First-principles data

Si5C3SnGe (Cm) / r2SCAN meta-GGA / volume of the conventional unit cell (Z = 2): 297.5 Å³